{"formula": "TiC", "sg": "P63mc, hexagonal", "xc": "PET-OMat-S (machine-learned potential)", "conventional cell volume (Z = 6) [Å³]": 134.4, "volume per atom [Å³]": 11.20}